Simulation summary

formula & space group & method & remark & result \\
\hline
Ni$_2$Li$_2$TeO$_6$ & C2/m & HSE06 & not the ground state & total magnetic moment 4.00 μB/formula unit \\
Fe$_4$NiLi$_3$O$_8$ & P1 & r2SCAN+U & - & magnetic moment 0.00 μB/formula unit \\